Simulation summary

In the lab, CuNbO3 (phase not stated) shows a band gap of 2.0 eV (approximate). We ran DD-RSH-CAM with spin-orbit coupling on the copper niobium oxide CuNbO$_{3}$ [R3c] and found that its calculated band gap is 2.3 eV.